Simulation summary

[SevenNet-l3i5 (machine-learned potential)] CdMg3F8 in Pmmm: volume of the unit cell = 151.3 Å³, number of atoms in the cell = 12, volume per atom = 12.61 Å³
[MACE-MPA-0 (machine-learned potential)] face-centered tetragonal In (remark: doubtful): volume of the unit cell = 54.42 Å³, number of atoms in the cell = 2
[r²SCAN+U] CeLiNa2Cl6 in P2_1/c: unit cell volume = 493.2 Å³, number of formula units Z = 2, volume per atom = 24.66 Å³
[TM] AlPd2Mg6 in P-3m1: cell volume V = 159.2 Å³, number of formula units Z = 1
[r2SCAN] InTa2N2 in P3m1: cell volume V (Z = 1) = 67.75 Å³
[r2SCAN] Pt3Ir6ZrHf2 in C2/m: unit cell volume (Z = 2) = 373.3 Å³
[PET-OMat-S (machine-learned potential)] SnC in P3m1: cell volume V = 101.2 Å³, number of formula units Z = 3
[PET-OMat-S (machine-learned potential)] Co2NiNb in P4/mmm: cell volume V = 48.76 Å³, number of atoms in the cell = 4